Simulation summary

According to SCAN, ordered SrZn0.5Hg1.5Al2 [Amm2, No. 38] (remark: doubtful: it includes the strain energy of another functional's geometry) has a ΔH_f of -0.48 eV per atom.
At the PBEsol level, TiCuB [P-3m1] shows a ΔH_f of -0.46 eV per atom.
Experiment gives Ni3C (R-3c) a formation enthalpy of 38.49 kJ/mol (298 K). According to SevenNet-l3i5 (machine-learned potential), Ni3C [P6322] has a ΔH_f of 0.02 eV per atom.
According to r²SCAN, ordered Hg0.25Cd0.75Te [Pmm2, No. 25] has a ΔH_f of -0.47 eV per atom.
At the BLYP level, KLiTe [P-6m2, No. 187] shows a ΔH_f of -1.16 eV per atom.
According to r²SCAN, Na4Pd(PO4)2 [C2/m, No. 12] has a ΔH_f of -2.15 eV per atom.
According to r²SCAN, SrAg2InSn [Imm2, No. 44] has a ΔH_f of -0.35 eV per atom.
At the r²SCAN level, ZrNiAl [P-62m] shows a ΔH_f of -0.68 eV per atom.
According to r²SCAN+SOC, NbWMoSe6 [P3m1] (remark: doubtful: it includes the strain energy of another functional's geometry) has a ΔH_f of -0.76 eV per atom.
At the r²SCAN level, Na4Ga3Si3O12Br [P-43n] shows a ΔH_f of -2.48 eV per atom.
According to r²SCAN, In4NP2Sb [Pm, No. 6] has a ΔH_f of -0.07 eV per atom.
At the optB86b-vdW level, Bi3(TeO6)(BO3) [P63] shows a ΔH_f of -1.57 eV per atom.
According to r²SCAN, Zr2CSe [R-3m, No. 166] has a ΔH_f of -1.32 eV per atom.
According to vdW-DF3-opt2, RbPdAu3C6N6 [P312] (remark: doubtful: it includes the strain energy of another functional's geometry) has a ΔH_f of 0.34 eV per atom.
According to r²SCAN, KNd(NH2)4 [C2/c, No. 15] has a ΔH_f of -0.57 eV per atom.
According to r²SCAN+rVV10, TaMo2N3 [R32] has a ΔH_f of -0.82 eV per atom.